Calculated properties

Q: What does DFT-r2SCAN give for Cu₄MgZn [F4̄3m, cubic]?
A: The E_above_hull is 50 meV atom⁻¹, the cohesive energy of the solid is 3.19 eV per atom, the density of states at the Fermi energy is 0.37 per eV per atom, the band-structure Sommerfeld coefficient γ_band is 5.22 mJ/(mol K²) and the ρ is 7.12 g/cc.

Task: estimate the r²SCAN+rVV10 result for BaEuS₃Zn [Cmcm, orthorhombic].
Answer: E_above_hull 46 meV atom⁻¹, cohesive energy of the solid 4.53 eV per atom, density of states at the Fermi energy 0.20 per eV per atom, band-structure Sommerfeld coefficient γ_band 2.82 mJ/(mol K²) and ρ 4.95 g/cc